Computed values

crystal	space group	theory	result
tetragonal CaRhPN	P4/nmm	r2SCAN meta-GGA	unscreened plasma energy of free electrons 3.22 eV; least unscreened plasma energy over polarisations 2.65 eV; lowest plasmon 17.86 eV; sunlight absorbed by an opaque piece 68 %; daylight through a 10 nm film 64 %; width of hyperbolic range 0.00 eV
hexagonal intermetallic Mg2IrIn3	P63/mmc	r2SCAN meta-GGA	unscreened plasma energy of free electrons 4.92 eV; least unscreened plasma energy over polarisations 4.78 eV; lowest plasmon 12.91 eV; sunlight absorbed by an opaque piece 38 %; daylight through a 10 nm film 17 %; width of hyperbolic range 0.00 eV
orthorhombic intermetallic CaCu2Al5	Immm	r2SCAN meta-GGA	unscreened plasma energy of free electrons 5.29 eV; least unscreened plasma energy over polarisations 4.66 eV; lowest plasmon 14.49 eV; sunlight absorbed by an opaque piece 38 %; daylight through a 10 nm film 10 %; width of hyperbolic range 0.00 eV
trigonal Ti9C2N4	P-3c1	r2SCAN meta-GGA	unscreened plasma energy of free electrons 2.66 eV; lowest plasmon 14.09 eV; sunlight absorbed by an opaque piece 48 %; daylight through a 10 nm film 28 %; width of hyperbolic range 0.00 eV; mean interband ε2 from 800 to 2500 nm 30
tetragonal intermetallic Ti3NbFe4	P4/mmm	r2SCAN meta-GGA	unscreened plasma energy of free electrons 5.08 eV; least unscreened plasma energy over polarisations 4.82 eV; lowest plasmon 15.59 eV; sunlight absorbed by an opaque piece 42 %; daylight through a 10 nm film 23 %; width of hyperbolic range 0.00 eV
hexagonal hafnium silicide (Hf5Si4)	P63/mcm	r2SCAN meta-GGA	unscreened plasma energy of free electrons 3.38 eV; least unscreened plasma energy over polarisations 2.56 eV; lowest plasmon 18.74 eV; sunlight absorbed by an opaque piece 46 %; daylight through a 10 nm film 22 %; width of hyperbolic range 0.00 eV
orthorhombic intermetallic Sc2RhPtGa4	Amm2	r2SCAN meta-GGA	unscreened plasma energy of free electrons 4.58 eV; least unscreened plasma energy over polarisations 4.07 eV; lowest plasmon 14.56 eV; plasmonic quality −ε1/ε2 at 633 nm 0.13; sunlight absorbed by an opaque piece 43 %; daylight through a 10 nm film 29 %
cubic niobium gallium germanide (Nb6GaGe)	Pm-3	r2SCAN meta-GGA	unscreened plasma energy of free electrons 4.01 eV; lowest plasmon 19.60 eV; sunlight absorbed by an opaque piece 38 %; daylight through a 10 nm film 18 %; mean interband ε2 from 800 to 2500 nm 48
tetragonal intermetallic CaRh2Zn2	P4/mbm	r2SCAN meta-GGA	unscreened plasma energy of free electrons 3.89 eV; least unscreened plasma energy over polarisations 3.56 eV; lowest plasmon 11.69 eV; plasmonic quality −ε1/ε2 at 633 nm 0.16; sunlight absorbed by an opaque piece 44 %; daylight through a 10 nm film 34 %
Ba2PdGa3Ge4	P-4m2	r2SCAN meta-GGA	unscreened plasma energy of free electrons 3.90 eV; least unscreened plasma energy over polarisations 1.25 eV; lowest plasmon 12.35 eV; plasmonic quality −ε1/ε2 at 633 nm 0.20; sunlight absorbed by an opaque piece 40 %; daylight through a 10 nm film 27 %
Y2MgZn	P4/mmm	r2SCAN meta-GGA	unscreened plasma energy of free electrons 3.08 eV; least unscreened plasma energy over polarisations 2.82 eV; lowest plasmon 12.28 eV; plasmonic quality −ε1/ε2 at 633 nm 0.09; sunlight absorbed by an opaque piece 43 %; daylight through a 10 nm film 28 %
RhAu2Zn4	I4/mmm	r2SCAN meta-GGA	unscreened plasma energy of free electrons 7.12 eV; least unscreened plasma energy over polarisations 6.81 eV; lowest plasmon 12.23 eV; plasmonic quality −ε1/ε2 at 633 nm 1.9; sunlight absorbed by an opaque piece 22 %; daylight through a 10 nm film 44 %